Calculated properties

| compound | symmetry | case | theory | DFT-RPBE adsorption energy Ead of molecularly adsorbed N₂ [eV] |
|---|---|---|---|---|
| YTh₂GeSi₄ | Fdd2 | (001) slab | RPBE | -0.11 |